compound & space group & functional & formation energy from the elements [eV atom⁻¹] & observed \\
\hline
FrZnF$_4$ & I4/mcm, tetragonal & DFT (r2SCAN) & -2.3 & - \\
RbNaMgBr2Cl2 & Pmc21 & DFT (r2SCAN) & -2.0 & - \\
Rb₂KF₃ & I4/mmm, no. 139 & MS1 & -2.4 & - \\
AcNiZn & P-6m2, hexagonal & DFT (r2SCAN) & -0.3 & - \\
zinc blende ZnS & - & HSEsol & -1.0 & formation enthalpy -206 kJ/mol (sphalerite, 298 K) \\
Cs$_2$LiCo(CN)$_6$ & Fm-3m, cubic & DFT (r2SCAN) & -0.3 & - \\
Co2ZrSi2 & I4/mmm & PET-OMat-S (machine-learned potential) & -0.8 & - \\
C$_{16}$H$_{14}$N$_4$O$_4$ & P2$_1$/c, monoclinic & r2SCAN+rVV10 & -0.2 & - \\
K3CeHo2S6 & C2/m & r2SCAN+rVV10 & -2.2 & - \\
Ta$_2$VCo$_2$Mo & C2/m, monoclinic & hybrid DFT (HSE06) & 0.1 & - \\
LaTe$_2$O$_5$Br & I4/mmm, tetragonal & r2SCAN+rVV10 & -1.9 & - \\
Ru2AuZn9 & P4/mmm & DFT (r2SCAN) & -0.1 & - \\
LiRhBi$_2$ & Cmcm, orthorhombic & DFT (r2SCAN) & -0.3 & - \\
Pb2Cd4HfO8 & I4/mmm & DFT (r2SCAN) & -1.6 & - \\
LuPd5Al2 & I4/mmm & SevenNet-0 (machine-learned potential) & -1.0 & - \\
NiCo$_2$Ge$_2$ & P4/mbm, tetragonal & DFT (PBEsol) & -0.2 & - \\